Computed values

tetragonal ZrHfH₄ (P4/mmm, no. 123) was studied in DFT-r2SCAN, where its bulk modulus equals 148 GPa.
Within DFT-r2SCAN, tetragonal Au₂Ag (I4/mmm, no. 139) is found to have a bulk modulus of 137 GPa.